DFT results

DFT-r2SCAN predicts that co-substituted Cu$_3$Sn (Ni on 6/30 Cu sites, Sb on 1/10 Sn sites) has a relative volume change upon formation from the pure elements of -11.3 %, a formation energy relative to the pure elements of -0.0293 eV/atom and an energy with respect to the most stable combination of other phases of 0.062 eV/atom.

DFT-r2SCAN predicts that PdAl2 with Sn on 6 of 14 Al sites has a relative volume change upon formation from the pure elements of 1.29 %, a formation energy relative to the pure elements of -0.550 eV/atom and an energy with respect to the most stable combination of other phases of 0.087 eV/atom.

DFT-r2SCAN gives Cu3Sb with Ga on 1 of 6 Sb sites a relative volume change upon formation from the pure elements of -11.9 %, a formation energy relative to the pure elements of 0.0672 eV/atom and an energy with respect to the most stable combination of other phases of 0.087 eV/atom.

DFT-r2SCAN gives Ag9In4 a relative volume change upon formation from the pure elements of -6.21 %, a formation energy relative to the pure elements of -70.3 kJ/mol and an energy with respect to the most stable combination of other phases of -18 kJ/mol.

DFT-r2SCAN gives Ni$_{13}$Ga$_9$ in which tin replaces 4 of 9 gallium atoms a relative volume change upon formation from the pure elements of -16.05 %, a formation energy relative to the pure elements of -0.2987 eV/atom and an energy with respect to the most stable combination of other phases of 0.0286 eV/atom.

DFT-r2SCAN gives Pd5In3 with Zn on 6 of 20 Pd sites and Ga on 2 of 12 In sites (remark: it fails the test of stability) a relative volume change upon formation from the pure elements of -11.2 %, a formation energy relative to the pure elements of -0.489 eV/atom and an energy with respect to the most stable combination of other phases of 0.088 eV/atom.

DFT-r2SCAN predicts that Au7In3 with Pt on 13 of 42 Au sites and Bi on 5 of 18 In sites (remark: it fails the test of stability) has a relative volume change upon formation from the pure elements of -7.29 %, a formation energy relative to the pure elements of -0.1853 eV/atom and an energy with respect to the most stable combination of other phases of 0.0831 eV/atom.

DFT-r2SCAN gives Pd$_3$Sn in which nickel replaces 5 of 15 palladium atoms (remark: it fails the test of stability) a relative volume change upon formation from the pure elements of -12.0 %, a formation energy relative to the pure elements of -0.374 eV/atom and an energy with respect to the most stable combination of other phases of 0.060 eV/atom.

DFT-r2SCAN predicts that crystalline Pd$_2$In$_3$ has a relative volume change upon formation from the pure elements of -8.15 %, a formation energy relative to the pure elements of -270.5 kJ/mol, an energy with respect to the most stable combination of other phases of -20.5 kJ/mol, an E of 117 GPa, an inverse volume compressibility of 106 GPa and a modulus of rigidity of 44 GPa.

DFT-r2SCAN gives co-substituted Pd$_3$Pb (Pt on 2/15 Pd sites, Bi on 1/5 Pb sites) a relative volume change upon formation from the pure elements of -12.1 %, a formation energy relative to the pure elements of -0.292 eV/atom and an energy with respect to the most stable combination of other phases of 0.0045 eV/atom.

DFT-r2SCAN predicts that CuGa$_2$ in which platinum replaces 3 of 7 copper atoms has a relative volume change upon formation from the pure elements of -7.52 %, a formation energy relative to the pure elements of -0.271 eV/atom and an energy with respect to the most stable combination of other phases of 0.045 eV/atom.

DFT-r2SCAN predicts that co-substituted Cu$_3$Sn (Fe on 6/30 Cu sites, Zn on 5/10 Sn sites) has a relative volume change upon formation from the pure elements of -6.19 %, a formation energy relative to the pure elements of -0.00447 eV/atom and an energy with respect to the most stable combination of other phases of 0.035 eV/atom.

DFT-r2SCAN gives co-substituted Cu$_{11}$Sb$_3$ (Ni on 11/22 Cu sites, Pb on 1/6 Sb sites) a relative volume change upon formation from the pure elements of -15.5 %, a formation energy relative to the pure elements of -0.00193 eV/atom and an energy with respect to the most stable combination of other phases of 0.089 eV/atom.

DFT-r2SCAN gives Ni$_2$Al$_3$ in which indium replaces 6 of 12 aluminum atoms (remark: it fails the test of stability) a relative volume change upon formation from the pure elements of -8.19 %, a formation energy relative to the pure elements of -0.404 eV/atom and an energy with respect to the most stable combination of other phases of 0.063 eV/atom.

DFT-r2SCAN predicts that Ni$_2$Ga in which indium replaces 1 of 8 gallium atoms has a relative volume change upon formation from the pure elements of -14.5 %, a formation energy relative to the pure elements of -0.259 eV/atom and an energy with respect to the most stable combination of other phases of 0.055 eV/atom.

DFT-r2SCAN predicts that co-substituted Pd$_5$Al$_3$ (Pt on 6/20 Pd sites, Sb on 5/12 Al sites) (remark: it fails the test of stability) has a relative volume change upon formation from the pure elements of -11.13 %, a formation energy relative to the pure elements of -0.6431 eV/atom and an energy with respect to the most stable combination of other phases of 0.0970 eV/atom.

DFT-r2SCAN gives co-substituted Cu$_6$Sn$_5$ (Ag on 6/12 Cu sites, Al on 2/10 Sn sites) (remark: it fails the test of stability) a relative volume change upon formation from the pure elements of -0.880 %, a formation energy relative to the pure elements of -0.0108 eV/atom and an energy with respect to the most stable combination of other phases of 0.069 eV/atom.

DFT-r2SCAN predicts that Au$_7$In$_3$ in which platinum replaces 17 of 42 gold atoms (remark: it fails the test of stability) has a relative volume change upon formation from the pure elements of -6.90 %, a formation energy relative to the pure elements of -0.286 eV/atom and an energy with respect to the most stable combination of other phases of 0.060 eV/atom.

DFT-r2SCAN gives crystalline NiSb a relative volume change upon formation from the pure elements of -18.7 %, a formation energy relative to the pure elements of -49.2 kJ/mol and an energy with respect to the most stable combination of other phases of -17.4 kJ/mol.

DFT-r2SCAN predicts that crystalline CoGa has a relative volume change upon formation from the pure elements of -22.31 %, a formation energy relative to the pure elements of -35.48 kJ/mol, an energy with respect to the most stable combination of other phases of -10.46 kJ/mol, an E of 152.800 GPa, an inverse volume compressibility of 185.4 GPa and a modulus of rigidity of 56.1 GPa.

DFT-r2SCAN predicts that Cu9Al4 with Ag on 18 of 36 Cu sites has a relative volume change upon formation from the pure elements of -2.51 %, a formation energy relative to the pure elements of -0.115 eV/atom and an energy with respect to the most stable combination of other phases of 0.040 eV/atom.

DFT-r2SCAN predicts that FeAl6 with Co on 2 of 4 Fe sites and Ga on 10 of 24 Al sites (remark: it fails the test of stability) has a relative volume change upon formation from the pure elements of -8.99 %, a formation energy relative to the pure elements of -0.0812 eV/atom and an energy with respect to the most stable combination of other phases of 0.0869 eV/atom.

DFT-r2SCAN gives co-substituted Ni$_3$In (Pt on 7/18 Ni sites, Al on 2/6 In sites) a relative volume change upon formation from the pure elements of -8.78 %, a formation energy relative to the pure elements of -0.347 eV/atom and an energy with respect to the most stable combination of other phases of 0.059 eV/atom.

DFT-r2SCAN gives Pt$_2$Al$_3$ in which gold replaces 2 of 8 platinum atoms a relative volume change upon formation from the pure elements of 2.44 %, a formation energy relative to the pure elements of -0.918 eV/atom and an energy with respect to the most stable combination of other phases of 0.0066 eV/atom.